Calculated properties

| formula | symmetry | theory | unit-cell volume [Å³] | number of formula units Z |
|---|---|---|---|---|
| Be$_2$Pb$_2$PAs$_3$ | C2 | HSE | 358.7 | 2 |